DFT results

crystal & space group & case & theory & calculated direct band gap [eV] \\
\hline
Pb6S5Se & C2/m & - & r²SCAN+rVV10 & 0.653 \\
hafnium zirconium selenide Hf4ZrSe10 & - & two-dimensional crystal, biaxial in-plane strain ε = +0.75% & HSE06 & 2.095 \\
BaLa2ZnTe5 & I4/mcm & - & B3LYP & 1.317 \\
MgCd3S2Se2 & Cmmm & - & r2SCAN & 0.182 \\